Computed values

PrPt3B (P4mm) by r2SCAN -> ħω_max 72 meV
ScAu4 (I4/m) by PBEsol + SOC -> ħω_max 29 meV
Mg2Ni3Si Laves phase by r2SCAN -> ħω_max 53 meV
TiNiIrZn (I-4m2) by PBEsol + SOC -> ħω_max 39 meV
HfAsS (Immm) by PBEsol + SOC -> ħω_max 41 meV
pyrite-type copper diselenide by r2SCAN -> ħω_max 34 meV
DyNiIn2 (Cmcm) by r2SCAN -> ħω_max 25 meV
Hf2ZrN (Cmmm) by PBEsol + SOC -> ħω_max 78 meV
Rh2ZrIn (I4/mmm) by r2SCAN -> ħω_max 30 meV
L12 Pt3Zn by PBEsol + SOC -> ħω_max 27 meV
ScRe2 (P63/mmc) by r2SCAN -> ħω_max 32 meV
D019 ZrNi3 (P6_3/mmc) by r2SCAN -> ħω_max 33 meV
RuO3 (P6322) by r2SCAN -> ħω_max 99 meV
NbRh3 (Pm-3m) by r2SCAN -> ħω_max 32 meV
B2 MgRh by r2SCAN -> ħω_max 41 meV
Y3MgN (Pm-3m) by r2SCAN -> ħω_max 51 meV